First-principles data

## body-centered cubic barium
DFT-LDA results
density of states within about 0.2 eV of the Fermi level: 0.988 states/eV per atom
mean Fermi velocity: 4.487 10⁵ m/s
Drude plasma energy (mean over directions): 3.571 eV
resistivity times mean free path, ρλ (mean over directions): 19.99 10⁻¹⁶ Ω m²

## diyttrium carbide (R-3m), (0001) biaxial strain, ε = -1%
r2SCAN meta-GGA results
density of states within about 0.2 eV of the Fermi level: 0.767 states/eV per atom
mean Fermi velocity: 2.449 10⁵ m/s
Drude plasma energy (mean over directions): 2.468 eV
Drude plasma energy (in the basal plane): 2.817 eV
Drude plasma energy (along c): 1.550 eV
resistivity times mean free path, ρλ (mean over directions): 20.39 10⁻¹⁶ Ω m²